Computed values

SevenNet-0+D3(BJ) (machine-learned potential) gives Ba2CdZnO2S2 [P3m1] a volume of the conventional unit cell of 183.1 Å³, a number of formula units Z of 1 and a volume per atom of 22.89 Å³.